Computed values

When HfNiSi (P$\bar{6}$2m) is calculated with r2SCAN, the unit cell volume (9 atoms) is 130.1 Å³.